* N8Si6Sr (Imm2), temperature: 300: Boltzmann equation in PET-MAD, on a structure that the potential relaxed and DFT didn't orientationally averaged κ_ph at T = 300 K from the BTE with MLIP force constants 10.74 W m-1 K-1, MLIP-BTE lattice thermal conductivity κ_L in the best-conducting direction at 300 K 13.23 W m-1 K-1, lowest directional lattice thermal conductivity at 300 K from the Boltzmann transport equation with a machine-learning interatomic potential 7.08 W m-1 K-1, ratio of largest to smallest principal lattice thermal conductivity at 300 K from the phonon Boltzmann equation with a machine-learnt potential 1.87, κ_L,avg (300 K, isotopically pure, BTE, MLIP) 10.93 W m-1 K-1, MLIP-BTE average phonon linewidth normalized by frequency at 300 K 1.32 %